Crystal & Space group & Theory & Result \\
\hline
Cu2O2Zn & P4_12_12, tetragonal & HSEsol & volume of the conventional unit cell (Z = 4) 236.8 Å³ \\
thallium indium diselenide (TlInSe2) & R-3m, rhombohedral & r²SCAN & volume of the unit cell (hexagonal axes) 327.1 Å³; number of atoms in the cell 12 \\
GeCl3 & R-3 & rev-vdW-DF2 & volume of the conventional unit cell (hexagonal axes) 728.2 Å³; number of formula units Z 6 \\
Cs2F5Tl & P4/mmm, tetragonal & r²SCAN & unit cell volume (Z = 1) 194.8 Å³ \\
CaCdFe5Zn5 & P3m1, trigonal & GGA-PBEsol & unit cell volume 178.2 Å³; number of formula units Z 1 \\
TiAu4Al & Cmmm & r2SCAN+SOC & unit cell volume (12 atoms) 197.3 Å³ \\
BiInO4 & Cmmm, orthorhombic & r²SCAN & cell volume V (Z = 2) 160.3 Å³; volume per atom 13.36 Å³ \\
titanium aluminide (TiAl) & P4/nmm, tetragonal & PET-OMat-S (machine-learned potential) & volume of the unit cell (4 atoms) 66.49 Å³; volume per atom 16.62 Å³ \\
hexagonal manganese arsenide & - & r2SCAN+D3 & unit cell volume (4 atoms) 67.92 Å³ \\
La2O8SbTa & Cm, monoclinic & r²SCAN & volume of the conventional unit cell 327.5 Å³; number of atoms in the cell 24 \\
BaO6SrTiZr & F-43m, cubic & SevenNet-l3i5+D3(BJ) (machine-learned potential) & cell volume (40 atoms) 543.6 Å³; volume per atom 13.59 Å³ \\
F6PdZn & R-3, rhombohedral & r2SCAN+D3(BJ) & volume of the conventional unit cell (hexagonal axes, 24 atoms) 284.4 Å³; volume per atom 11.85 Å³ \\